Simulation summary

| Formula | Space group | Method | Remark | Result |
|---|---|---|---|---|
| Ag2SiTe3 | Cmc21 | r2SCAN+rVV10 | - | cell volume V (Z = 4) 717.6 Å³ |
| filled skutterudite LaOs4Sb12 | - | r2SCAN meta-GGA | - | cell volume V 821.8 Å³; number of formula units Z 2; volume per atom 24.17 Å³ |
| ScMnO3 | R-3c | MACE-MPA-0 (machine-learned potential) | - | cell volume V (hexagonal axes) 329.3 Å³; number of atoms in the cell 30; volume per atom 10.98 Å³ |
| L12 NiPt3 | Pm-3m | MACE-MPA-0 (machine-learned potential) | - | cell volume V 58.49 Å³; number of atoms in the cell 4 |
| C15 Laves phase BaPd2 | Fd-3m | r2SCAN meta-GGA | - | cell volume V (Z = 8) 514.6 Å³ |
| Ga5P3Se3 | Pmm2 | rSCAN | - | cell volume V (Z = 1) 248.2 Å³ |
| Dy2 Hf2 O7 | Fd-3m | PET-OMat-S (machine-learned potential) | - | cell volume V (Z = 8) 1157 Å³ |
| Cl2 Li4 Se2 Sr1 | P4/mmm | DFT (PBEsol) | - | cell volume V (9 atoms) 210.0 Å³ |
| Zn2Hg2SeS2Te | Pm | DFT (PBEsol) | - | cell volume V 200.2 Å³; number of formula units Z 1 |
| chalcopyrite AgGaTe2 | - | r2SCAN meta-GGA | - | cell volume V (16 atoms) 488.2 Å³ |
| Al1 In1 S4 Sr1 | Cmcm | r2SCAN+rVV10 | - | cell volume V 721.8 Å³; number of atoms in the cell 28 |
| Li2 S2 Y1 | P63/mmc | r2SCAN+rVV10 | - | cell volume V 176.0 Å³; number of atoms in the cell 10 |
| S | P3121 | DFT (PBEsol) | - | cell volume V 74.77 Å³; number of atoms in the cell 3 |
| La2CN2O2 | P-3m1 | PET-MAD-S 1.6 (machine-learned potential) | - | cell volume V 116.1 Å³; number of formula units Z 1; volume per atom 16.59 Å³ |
| Bi1 La2 Te2 Y1 | Imm2 | r2SCAN meta-GGA | - | cell volume V 401.7 Å³; number of formula units Z 2; volume per atom 33.47 Å³ |
| Ba3 Hf2 O7 | I4/mmm | r2SCAN meta-GGA | - | cell volume V (Z = 2) 379.9 Å³ |
| Ta3Pt | Pm-3n | r2SCAN meta-GGA | - | cell volume V 137.7 Å³; number of formula units Z 2; volume per atom 17.21 Å³ |
| Mg1 S2 Zn1 | P-4m2 | r2SCAN+rVV10 | - | cell volume V 83.60 Å³; number of formula units Z 1 |
| ZnGa2SiAs2P2 | Fmm2 | r2SCAN+D4 | - | cell volume V (32 atoms) 657.8 Å³ |
| cubic Laves phase ScCo2 | - | optB86b-vdW | doubtful | cell volume V (24 atoms) 311.0 Å³ |
| Al1 Cu1 Pd1 Pt1 | Fmmm | DFT-LDA | - | cell volume V 420.7 Å³; number of atoms in the cell 32 |
| Mg1 Se2 Zn1 | R-3m | PET-OMat-S (machine-learned potential) | - | cell volume V (hexagonal axes) 242.6 Å³; number of formula units Z 3; volume per atom 20.21 Å³ |
| Ag1 Au1 In4 Yb2 | Amm2 | PET-OMat-S (machine-learned potential) | - | cell volume V 369.3 Å³; number of atoms in the cell 16 |
| Ho2CoC | Immm | r2SCAN meta-GGA | - | cell volume V (Z = 2) 159.5 Å³ |
| Mg2ZnO3 | Immm | DFT (PBE) | - | cell volume V (Z = 2) 117.6 Å³ |
| Au1 Hf1 Zr4 | P4/mmm | DFT (PBEsol) | - | cell volume V 126.8 Å³; number of formula units Z 1; volume per atom 21.13 Å³ |
| α-Mg3Bi2 | P-3m1 | DFT (PBE) | - | cell volume V 144.8 Å³; number of formula units Z 1 |
| Cu1 Mg6 Pd2 | P-3m1 | HISS | - | cell volume V (Z = 1) 159.3 Å³ |
| Ca2 Ni1 Sn3 | Fmmm | r2SCAN meta-GGA | - | cell volume V (48 atoms) 1263 Å³ |
| Ba2 F10 Mg3 | C2/m | r2SCAN meta-GGA | - | cell volume V 791.4 Å³; number of formula units Z 4 |
| Cl3 K1 Mn1 | P4/mbm | HSE06 hybrid DFT | not the ground state | cell volume V (Z = 2) 252.9 Å³ |
| Au1 Fe1 | R-3m | GAM | - | cell volume V (hexagonal axes) 96.04 Å³; number of formula units Z 3; volume per atom 16.01 Å³ |